Task: estimate the DFT-r2SCAN result for the La 3d core level of SrLaAsSe [R3m] (reference: fcc lanthanum, in space group 225).
Answer: core-level binding energy shift due to initial-state effects -1.03 eV